Calculated properties

| Formula | Space group | Case | Functional | Remark | Result |
|---|---|---|---|---|---|
| Mo3VS8 | P-6m2 | external pressure of 1.5 GPa | rev-vdW-DF2 | - | unit-cell edge length a 3.152 Å; lattice parameter c 23.87 Å; volumetric mass density 4.812 g/cm^3; average nearest-neighbour interatomic distance 2.389 Å; shortest V–X distance (X in the first shell) 2.344 Å; longest center-to-vertex distance in the V coordination polyhedron 2.344 Å |
| Rb2BiMoO4(PO4) | Ibca | - | r²SCAN | - | bulk modulus B 51 GPa |
| ordered Hf1.5Zr0.5Cu | P4mm | - | r²SCAN | metallic, and in good metals electrons carry most of the heat | K/μ 2.18; longitudinal sound velocity vL 4.23 km/s; transverse elastic wave velocity vt 2.26 km/s; average sound velocity 2.52 km/s; θD 283 K; glass limit of κ_lat 0.69 W m⁻¹ K⁻¹ |
| BiHfZrO6 | Cmm2 | - | HSE06 | - | theoretical minimum direct energy gap 1.66 eV; theoretical band gap including spin-orbit coupling 1.33 eV; theoretical lowest direct energy gap with spin–orbit effects 1.65 eV |
| Dy3CuSiS7 | P63 | evaluated at temperature T = 300 K | r²SCAN | - | lattice thermal conductivity along the a axis 1.9 W m⁻¹ K⁻¹; b-axis lattice thermal conductivity 1.9 W m⁻¹ K⁻¹; LTC along the c-axis 2.4 W m⁻¹ K⁻¹ |
| Mo2NCl7 | P-1 | - | r2SCAN+U+rVV10 | - | effective density of states at the valence band edge at 300 K 3.7e+20 per cm³; spacing between the uppermost valence band and the next one of like spin 0.00 eV; energy offset to the valence-band maximum of the other spin channel 0.81 eV |
| I4/mmm VNi3(001) on Fm-3m Cu(110), fit 4 | - | - | r2SCAN+rVV10 | - | work of separation 3.79 J/m2; shortest distance across the interface 2.25 Å; ΔΦ (VNi3 relative to Cu) 0.307 eV |
| CsNbTeO6 (211) surface | Imma | - | r²SCAN | may be polar | γ_surf 1.03 J/m2 |
| Ba3Zn2Ge4 | C2/m | - | r²SCAN | - | partial DOS of Ba 5d states at EF per eV and Ba atom 0.36; partial DOS of Zn 3d states at EF per eV and Zn atom 0.004; partial DOS of Ge 4s states at EF per eV and Ge atom 0.023; partial DOS of Ge 4p states at EF per eV and Ge atom 0.16 |
| SrAg2Sn3 | P6/mmm | - | HSE06 | doubtful: it includes the strain energy of another functional's geometry | formation enthalpy -0.23 eV per atom |
| MnHf4(PO4)6 | R-3 | - | r2SCAN+U shifted to the HSE06 gap | - | long-wavelength refractive index 1.66; ε_inf 2.75; n(589 nm) 1.67; long-wavelength birefringence 0.009; birefringence Δn at 589 nm 0.009; Abbe number 58 |
| HgMoO4 | C2/c | - | r²SCAN | - | √⟨u²⟩ per Cartesian component for Hg at 0 K 0.035 Å; √⟨u²⟩ per Cartesian component for Mo at 0 K 0.035 Å; √⟨u²⟩ per Cartesian component for O at 0 K 0.063 Å |